[r2SCAN] monoclinic Cu2Al2SeS3 in C2, #5: largest shear thickness coupling k2 = 0.4 %, largest clamped film e31f = 0.12 C/m², largest harvesting figure = 0.2 GPa
[r2SCAN] RbCa(CO3)F in P-62m: largest shear thickness coupling k2 = 0.2 %, largest clamped film e31f = 0.09 C/m², largest harvesting figure = 0.12 GPa
[r2SCAN and PBEsol+U] rhombohedral CuAl2Cr3Se8 in R3m, #160: largest shear thickness coupling k2 = 0.1 %, largest clamped film e31f = 0.11 C/m², largest harvesting figure = 0.09 GPa
[r2SCAN+rVV10 and r2SCAN] rhombohedral Ge2SeS in R3m, #160: largest shear thickness coupling k2 = 36.9 %, largest clamped film e31f = 1.29 C/m², largest harvesting figure = 16.2 GPa
[r2SCAN] cubic RhSbS in P213, #198: largest shear thickness coupling k2 = 0.1 %, largest clamped film e31f = 0.14 C/m², largest harvesting figure = 0.1 GPa
[r2SCAN+rVV10 and r2SCAN] tetragonal MgIn2Te4 in P-42m, #111: largest shear thickness coupling k2 = 1.5 %, largest clamped film e31f = 0.20 C/m², largest harvesting figure = 0.46 GPa
[PBEsol+U] cubic FeN in F-43m, #216: largest shear thickness coupling k2 = 1.7 %, largest clamped film e31f = 0.54 C/m², largest harvesting figure = 1.5 GPa
[r2SCAN and HSE06] hexagonal La3NiGaS7 in P63, #173: largest shear thickness coupling k2 = 20.8 %, largest clamped film e31f = 1.46 C/m², largest harvesting figure = 10.3 GPa